{"formula": "Cd₂SnPbPAs₃", "sg": "No. 1", "xc": "r2SCAN", "volume of the conventional unit cell (8 atoms) [Å³]": 227.3}
{"formula": "SrTh2H6", "sg": "P-3m1", "xc": "r2SCAN", "volume of the conventional unit cell [Å³]": 259.6, "number of formula units Z": 2}